| Crystal | Space group | System | Method | Remark | Theoretical bandgap energy [eV] | experiment |
|---|---|---|---|---|---|---|
| TaPd$_8$ | I4/mmm, #139 | (100)-oriented surface, thickness t = 4.1 Å | HSE06 | - | 0.00 | - |
| C$_{10}$H$_{14}$N$_3$O$_8$P | P-1, #2 | - | r2SCAN+rVV10 | - | 2.28 | - |
| NdLa₃Si₄O₅N₆ | No. 198 | - | PBEsol | 4f levels left out | 3.50 | - |
| La$_2$FeAl$_3$ | P6$_3$/mmc, #194 | - | r²SCAN | - | 0.00 | - |
| KGeF3 | P21/m | - | HSE06 | - | 5.05 | - |
| tetragonal strontium hafnium oxide | I4/mcm, #140 | +0.75% uniaxial deformation along [110] | HSE06 | - | 5.61 | unstrained SrHfO3 (cubic perovskite, Pm-3m): band gap 6.1 eV |
| C | Fd-3m | +2.4% uniaxial strain along [111], other dimensions held | DD-r2SCANH | - | 5.49 | unstrained C (diamond, Fd-3m): band gap 5.48 eV (298 K) |
| cubic Hf3N4 | I-43d | +3% biaxial strain in the (110) plane | vdW-DF-cx | - | 0.94 | unstrained Hf3N4 (cubic Th3P4 type, I-43d): band gap 1.8 eV (nearly direct; spectroscopy combined with theory, soft X-ray spectroscopy) |